Calculations on B_Si substitutional impurity at the Er3Si5(0001)∥Si(111) interface (1.3×10¹⁴ cm⁻²) with HSE06 (remark: another sort of site lies lower; the reference site may not be converged; an idealized interface; the same calculation in r2SCAN failed its lab check) yield an E_seg (from bulk Si) of -0.64 eV, a bulk-to-interface segregation energy ΔE_seg (Er3Si5 bulk reference) of -0.02 eV and a partitioning energy (bulk Er3Si5 minus bulk Si) of -0.61 eV.